Calculated properties

[hybrid DFT (HSE06)] Zr3Nb2MoN6 (space group #156): conventional cell volume = 131.9 Å³, number of atoms in the cell = 12